First-principles data

Crystal  Symmetry  Functional  Result
tetragonal MgSc2In  P4/mmm  PET-OMat-S (machine-learned potential)  unit cell volume (Z = 1) 90.23 Å³
hexagonal HoFe3Ge2  P6/mmm  PBE  unit-cell volume 90.78 Å³; number of formula units Z 1; volume per atom 15.13 Å³
orthorhombic Ce2ThO6  Immm  r2SCAN  cell volume V 248.9 Å³; number of atoms in the cell 18
pyrite-type MgTe2  Pa-3  BLYP  unit cell volume (Z = 4) 384.7 Å³
cubic Co8Mn3FeGa4  Pm-3m  SevenNet-0 (machine-learned potential)  unit-cell volume 188.7 Å³; number of atoms in the cell 16; volume per atom 11.79 Å³
monoclinic SrGaS3  C2  r2SCAN+rVV10  volume of the conventional unit cell 3749 Å³; number of formula units Z 32; volume per atom 23.43 Å³
monoclinic Ag2ZnMnO4  P2/c  r2SCAN+U  unit-cell volume (Z = 2) 192.3 Å³
tetragonal HfNiC2  P4/nmm  vdW-DF3-opt1  unit cell volume (Z = 2) 79.70 Å³; volume per atom 9.962 Å³
orthorhombic Fe3Co5Pt  Imm2  PET-OMat-S (machine-learned potential)  cell volume (18 atoms) 211.7 Å³
tetragonal Al8In  I4/mmm  PBEsol  cell volume 310.6 Å³; number of formula units Z 2
orthorhombic CoCu  Cmmm  PET-OMat-S (machine-learned potential)  unit cell volume (4 atoms) 45.80 Å³
orthorhombic CsNa2TaSe2S2  Fmm2  MACE-MPA-0 (machine-learned potential)  volume of the unit cell (32 atoms) 1040 Å³
triclinic CuGaCOCl4  P-1  r2SCAN+rVV10  unit cell volume (16 atoms) 363.7 Å³
LiMgAuGe  F-43m  PBE  unit cell volume 269.1 Å³; number of atoms in the cell 16
tetragonal IrAuSn4  P4/mmm  r2SCAN  unit-cell volume 139.0 Å³; number of atoms in the cell 6; volume per atom 23.17 Å³
Y2Zn4Ga3Al  P-4m2  r2SCAN  unit cell volume 179.3 Å³; number of formula units Z 1
tetragonal In3P2As  I-4m2  r2SCAN  cell volume (12 atoms) 319.5 Å³
La3Pd4Hg4  Immm  r2SCAN  unit cell volume 511.9 Å³; number of formula units Z 2
orthorhombic SmVSb3  Pbcm  PBEsol  unit cell volume 470.8 Å³; number of atoms in the cell 20
monoclinic CoB2O4  P21/c  r2SCAN+U  unit cell volume (Z = 2) 121.5 Å³
monoclinic Ge2SbTe2Se  Pm  rVV10  unit cell volume (12 atoms) 361.6 Å³
GaInAsSb  Pmm2  LDA  unit cell volume (4 atoms) 110.9 Å³; volume per atom 27.73 Å³
monoclinic CaAu2P  Cm  PET-OMat-S (machine-learned potential)  cell volume (Z = 2) 177.9 Å³
monoclinic CuMnP2S6  C2  r2SCAN+rVV10  unit-cell volume (20 atoms) 394.4 Å³